At the DFT (r2SCAN) level, tetragonal InGeNbO6 in P42nm shows a Fröhlich α (electrons) of 2.13, a polaronic binding energy of a conduction electron of 182 meV, an electron-polaron mass m_pol of 1.5 m0, a Fröhlich coupling constant α for holes of 2.78, a h⁺ polaron binding energy of 241 meV and a h⁺ polaron eff. mass of 3.2 m0. According to r²SCAN+rVV10 and r²SCAN, monoclinic C3H5LiO2 (lithium propionate) in P21/c has a Fröhlich α (electrons) of 4.59, a polaronic binding energy of a conduction electron of 271 meV and a mean polar LO phonon energy of 55 meV. According to r²SCAN+rVV10 and r²SCAN, rhombohedral Bi3InSe6 in R3m has a Fröhlich α (electrons) of 0.567, a polaronic binding energy of a conduction electron of 10 meV, an electron-polaron mass m_pol of 0.19 m0, a Fröhlich coupling constant α for holes of 1.02, a h⁺ polaron binding energy of 19 meV and a h⁺ polaron eff. mass of 0.66 m0. At the DFT (r2SCAN) level, La2InGaO6 in P21/c shows a Fröhlich α (electrons) of 1.89, a polaronic binding energy of a conduction electron of 124 meV, an electron-polaron mass m_pol of 0.73 m0 and a mean polar LO phonon energy of 64 meV. According to r²SCAN+rVV10 and r²SCAN, BaY2S4 in Cmcm has a Fröhlich α (electrons) of 1.71, a polaronic binding energy of a conduction electron of 61 meV, an electron-polaron mass m_pol of 0.71 m0, a Fröhlich coupling constant α for holes of 2.26, a h⁺ polaron binding energy of 82 meV and a h⁺ polaron eff. mass of 1.4 m0. At the DFT (r2SCAN) level, orthorhombic BiZn2O2(PO4) in Pnma shows a Fröhlich α (electrons) of 3.53, a polaronic binding energy of a conduction electron of 186 meV, an electron-polaron mass m_pol of 3.0 m0, a Fröhlich coupling constant α for holes of 4.32, a h⁺ polaron binding energy of 230 meV and a mean polar LO phonon energy of 50 meV. According to DFT (r2SCAN), tetragonal Cu2CdO4 in I41/a has a Fröhlich α (electrons) of 0.811, a polaronic binding energy of a conduction electron of 30 meV, an electron-polaron mass m_pol of 2.0 m0, a Fröhlich coupling constant α for holes of 1.16, a h⁺ polaron binding energy of 43 meV and a h⁺ polaron eff. mass of 3.8 m0. At the r²SCAN+rVV10 and r²SCAN level, triclinic PdSb2F12 (palladium(II) hexafluoroantimonate) in P-1 shows a Fröhlich α (electrons) of 9.04, a Fröhlich coupling constant α for holes of 15.0 and a mean polar LO phonon energy of 46 meV. At the DFT (r2SCAN) level, La3BiO3 in C2/m shows a Fröhlich α (electrons) of 1.55, a polaronic binding energy of a conduction electron of 60 meV, an electron-polaron mass m_pol of 1.3 m0, a Fröhlich coupling constant α for holes of 1.41, a h⁺ polaron binding energy of 56 meV and a h⁺ polaron eff. mass of 0.58 m0. At the r²SCAN+rVV10 and r²SCAN level, trigonal Ca2SnSe3 in P-3m1 shows a Fröhlich α (electrons) of 1.36, a polaronic binding energy of a conduction electron of 31 meV, an electron-polaron mass m_pol of 0.35 m0, a Fröhlich coupling constant α for holes of 1.65, a h⁺ polaron binding energy of 36 meV and a h⁺ polaron eff. mass of 0.52 m0. At the r²SCAN+rVV10 and r²SCAN level, monoclinic Ca(H2PO2)2 (calcium hypophosphite) in C2/c shows a Fröhlich α (electrons) of 5.53, a Fröhlich coupling constant α for holes of 6.22 and a mean polar LO phonon energy of 50 meV. At the r²SCAN+rVV10 and r²SCAN level, Al2GeTe4 in I-4 shows a Fröhlich α (electrons) of 0.677, a polaronic binding energy of a conduction electron of 15 meV, an electron-polaron mass m_pol of 0.79 m0, a Fröhlich coupling constant α for holes of 0.511, a h⁺ polaron binding energy of 11 meV and a h⁺ polaron eff. mass of 0.46 m0. At the r²SCAN+rVV10 and r²SCAN level, monoclinic Ag2In2Te3Se in C2 shows a Fröhlich α (electrons) of 0.146, a polaronic binding energy of a conduction electron of 3.0 meV, an electron-polaron mass m_pol of 0.063 m0, a Fröhlich coupling constant α for holes of 0.310, a h⁺ polaron binding energy of 6.5 meV and a mean polar LO phonon energy of 21 meV. At the DFT (r2SCAN) level, marcasite-type iron diphosphide in Pnnm shows a Fröhlich α (electrons) of 0.372, a polaronic binding energy of a conduction electron of 21 meV, an electron-polaron mass m_pol of 1.3 m0, a Fröhlich coupling constant α for holes of 0.503, a h⁺ polaron binding energy of 29 meV and a h⁺ polaron eff. mass of 2.6 m0. According to DFT (r2SCAN), orthorhombic CaYCuTe2S in Cmcm has a Fröhlich α (electrons) of 1.05, a polaronic binding energy of a conduction electron of 28 meV, an electron-polaron mass m_pol of 0.64 m0, a Fröhlich coupling constant α for holes of 0.998, a h⁺ polaron binding energy of 27 meV and a h⁺ polaron eff. mass of 0.58 m0. At the DFT (r2SCAN) level, rutile germanium dioxide in P42/mnm shows a Fröhlich α (electrons) of 1.13, a polaronic binding energy of a conduction electron of 99 meV, an electron-polaron mass m_pol of 0.33 m0, a Fröhlich coupling constant α for holes of 2.52, a h⁺ polaron binding energy of 226 meV and a h⁺ polaron eff. mass of 2.3 m0. According to DFT (r2SCAN), tetragonal Zr4O5N2 in I4cm has a Fröhlich α (electrons) of 1.58, a polaronic binding energy of a conduction electron of 129 meV, an electron-polaron mass m_pol of 1.1 m0, a Fröhlich coupling constant α for holes of 2.48, a h⁺ polaron binding energy of 204 meV and a h⁺ polaron eff. mass of 3.3 m0. According to DFT (r2SCAN), rhombohedral Sn5O(PO4)6 in R-3 has a Fröhlich α (electrons) of 5.16, a polaronic binding energy of a conduction electron of 237 meV, an electron-polaron mass m_pol of 4.2 m0, a Fröhlich coupling constant α for holes of 13.1 and a mean polar LO phonon energy of 42 meV. At the r²SCAN+rVV10 and r²SCAN level, cubic rubidium telluride shows a Fröhlich α (electrons) of 2.14, a polaronic binding energy of a conduction electron of 31 meV, an electron-polaron mass m_pol of 0.47 m0, a Fröhlich coupling constant α for holes of 8.49 and a mean polar LO phonon energy of 14 meV. At the r²SCAN+rVV10 and r²SCAN level, monoclinic Sr5N2Se2 in C2/m shows a Fröhlich α (electrons) of 1.33, a polaronic binding energy of a conduction electron of 46 meV, an electron-polaron mass m_pol of 0.36 m0, a Fröhlich coupling constant α for holes of 3.31, a h⁺ polaron binding energy of 117 meV and a h⁺ polaron eff. mass of 3.5 m0. According to r²SCAN+rVV10 and r²SCAN, orthorhombic Rb3PS4 (rubidium tetrathiophosphate) in Pnma has a Fröhlich α (electrons) of 3.63, a polaronic binding energy of a conduction electron of 77 meV, an electron-polaron mass m_pol of 1.8 m0, a Fröhlich coupling constant α for holes of 6.15 and a mean polar LO phonon energy of 20 meV. According to r²SCAN+rVV10 and r²SCAN, orthorhombic BaZnS2 in Pnma has a Fröhlich α (electrons) of 1.98, a polaronic binding energy of a conduction electron of 62 meV, an electron-polaron mass m_pol of 0.84 m0 and a mean polar LO phonon energy of 31 meV. According to DFT (r2SCAN), Sr2ZnO3 in Pnma has a Fröhlich α (electrons) of 1.72, a polaronic binding energy of a conduction electron of 102 meV, an electron-polaron mass m_pol of 0.48 m0 and a mean polar LO phonon energy of 58 meV. According to DFT (r2SCAN), triclinic AgPd(BF4)F2 in P1 has a Fröhlich α (electrons) of 16.9, a Fröhlich coupling constant α for holes of 9.66 and a mean polar LO phonon energy of 28 meV.